Rb₂Pb(TeO₃)₂ (R3̄m) was studied in DFT-r2SCAN, where its unit cell volume (hexagonal axes) equals 684.8 Å³ and its number of formula units Z equals 3.

Within DFT-r2SCAN, SrGaSb (P3m1) is found to have a conventional cell volume (Z = 1) of 88.84 Å³.

Within PBE+U, Sr3MnIrO6 (R-3c) is found to have a cell volume (hexagonal axes) of 934.6 Å³ and a number of atoms in the cell of 66.

Within r²SCAN+U, Mn₂GeO₄ (Fd3̄m) is found to have a unit cell volume (Z = 8) of 626.6 Å³.

Within r²SCAN+rVV10, BaSrAuAs (F4̄3m) is found to have a volume of the conventional unit cell (Z = 4) of 465.9 Å³ and a volume per atom of 29.12 Å³.

w-BN (P63mc) was studied in DFT-PBEsol, where its unit cell volume (4 atoms) equals 23.53 Å³.

Ni₅Pd₃B₄ (Cm) was studied in DFT-r2SCAN, where its conventional cell volume equals 252.1 Å³ and its number of atoms in the cell equals 24.

rock-salt RbCl (Fm-3m) was studied in SevenNet-0 (machine-learned potential), where its unit cell volume (8 atoms) equals 302.5 Å³.

Within PET-OMat-S (machine-learned potential), CrB-type NiB is found to have a cell volume V (8 atoms) of 64.20 Å³ and a volume per atom of 8.024 Å³.

Na2BeF4 (I-42m) was studied in r²SCAN+rVV10, where its unit cell volume (Z = 2) equals 206.5 Å³ and its volume per atom equals 14.75 Å³.

Within DFT-r2SCAN, Zr₂Al₃C₄ (P6₃/mmc) is found to have a unit cell volume (18 atoms) of 215.8 Å³.

Within PET-MAD-S 1.6 (machine-learned potential), cinnabar-type HgSe is found to have a volume of the unit cell of 167.8 Å³ and a number of formula units Z of 3.